Calculated properties

With r2SCAN+U, we obtain for NaV6O11 (Cmc21) a n(V 3d) per atom summed over filled states of 3.0, a mean energy of the filled vanadium 3d states measured from the valence band edge of -3.38 eV, a n(O 2p) per atom summed over filled states of 5.0 and a mean energy of the filled oxygen 2p states measured from the valence band edge of -4.59 eV. With r2SCAN meta-GGA, we obtain for Ca₃RhIn₃Sn₂ (P-62m, no. 189) (remark: metallic, and in good metals electrons carry most of the heat) a K/μ of 1.80, a longitudinal wave velocity of 4.09 km/s, a speed of sound (transverse waves) of 2.31 km/s, a Debye-averaged speed of sound of 2.57 km/s, a T_Debye of 261 K and a minimum lattice thermal conductivity of 0.57 W m⁻¹ K⁻¹.